Calculated properties

Compound & Space group & Theory & Result \\
\hline
monoclinic tin monoarsenide & C2/m & MACE-MPA-0+D3(BJ) (machine-learned potential) & volume of the unit cell (24 atoms) 667.9 Å³ \\
tetragonal Ca-Zr-Pt compound CaZr$_2$Pt$_3$ & P4/mmm & r²SCAN & unit cell volume (Z = 1) 120.6 Å³ \\
SrO2 & I4/mmm & PET-OMat (a learned potential that was trained on PBE), at its own relaxed structure and not DFT's & volume of the conventional unit cell 87.18 Å³; number of atoms in the cell 6 \\
Ca2CdPt4Ge3 & P-4m2 & rev-vdW-DF2 & volume of the conventional unit cell (10 atoms) 197.7 Å³; volume per atom 19.77 Å³ \\
alpha-gallium sesquioxide & R$\bar{3}$c & PET-OMAD-S (machine-learned potential) & volume of the unit cell (hexagonal axes, 30 atoms) 291.7 Å³; volume per atom 9.725 Å³ \\
Ti3InN & Cmcm & r²SCAN & volume of the unit cell (Z = 4) 299.8 Å³ \\
chalcopyrite AgGaS2 & I-42d & GGA-PBEsol & volume of the unit cell (Z = 4) 339.6 Å³ \\
trigonal As3 Ga2 In2 N1 & P3m1 & SevenNet-l3i5 (machine-learned potential) & conventional cell volume 183.8 Å³; number of atoms in the cell 8 \\
CsCl-type thorium monotelluride & - & r²SCAN & unit cell volume 57.66 Å³; number of atoms in the cell 2; volume per atom 28.83 Å³ \\
monoclinic Bi1 Sb1 Te3 & C2/m & PET-OMat-S+D3(BJ) (machine-learned potential) & unit cell volume (Z = 4) 660.7 Å³; volume per atom 33.04 Å³ \\
hexagonal Ca-Zn compound CaZn$_5$ & P6/mmm & GGA-PBE & volume of the conventional unit cell (Z = 1) 105.6 Å³ \\
rhombohedral lead vanadium nitride PbVN$_2$ & R$\bar{3}$m & GGA-PBEsol & conventional cell volume (hexagonal axes) 150.4 Å³; number of atoms in the cell 12 \\
alpha-lithium alanate & - & r²SCAN & unit cell volume (Z = 4) 269.3 Å³; volume per atom 11.22 Å³ \\
monoclinic titanium tungsten oxide TiWO$_5$ & P2$_1$/c & r²SCAN & volume of the unit cell 314.7 Å³; number of formula units Z 4; volume per atom 11.24 Å³ \\
RbAgYBr6 & C2 & r²SCAN+rVV10 & conventional cell volume 641.7 Å³; number of atoms in the cell 18 \\
tetragonal Pd-Ni-Sn compound PdNi$_2$Sn & P4/mmm & r²SCAN & unit cell volume (4 atoms) 55.21 Å³ \\
hexagonal boron monoarsenide & P6$_3$/mmc & MS-PBEl & volume of the conventional unit cell (Z = 2) 49.28 Å³; volume per atom 12.32 Å³ \\
wurtzite AlN & P63mc & AM05 & unit cell volume 42.06 Å³; number of formula units Z 2 \\
orthorhombic Cr-W compound CrW$_3$ & Immm & r²SCAN & cell volume V 119.3 Å³; number of formula units Z 2 \\
trigonal Hf1 Mg4 O8 Si1 & P3m1 & GGA-PBEsol & volume of the conventional unit cell 159.7 Å³; number of atoms in the cell 14 \\
Zn2InMoO5 & R3m & r²SCAN+U & volume of the unit cell (hexagonal axes, Z = 3) 341.8 Å³ \\
orthorhombic cadmium mercury zinc sulfide CdHgZn$_3$S$_5$ & Imm2 & PET-OMAD-S (machine-learned potential) & volume of the conventional unit cell (20 atoms) 427.5 Å³ \\
monoclinic potassium cerium gallium sulfide KCeGaS$_4$ & P2$_1$/m & r²SCAN+rVV10 & volume of the conventional unit cell 345.1 Å³; number of atoms in the cell 14 \\
InAlN2 & Pmc21 & GGA-PBEsol & cell volume V 102.0 Å³; number of atoms in the cell 8 \\